Calculated properties

formula  space group  theory  net spin moment [Bohr magnetons per atom]
BaLaMnSe3 (barium lanthanum manganese selenide)  Cmcm, No. 63  r2SCAN+rVV10  0.67
WNi3P4 (tungsten nickel phosphide)  P6_3/mmc, No. 194  r2SCAN+rVV10  0.00
TlBa2PbTi2Nb2O12  P-4m2, No. 115  DFT (r2SCAN)  0.00
Rb2NaMnO4 (rubidium sodium manganese oxide)  P2_1/m, No. 11  r2SCAN+U  0.25
Ni2FeV3(PO4)6  P1  r2SCAN+U  0.00
intermetallic Co3CuAl2  P4mm, No. 99  BEEF-vdW  0.43
Mg3CdTe4 (magnesium cadmium telluride)  P-4m2, No. 115  r2SCAN+rVV10  0.00
Li3NbO3 (lithium niobium oxide)  Pm, No. 6  DFT (r2SCAN)  0.00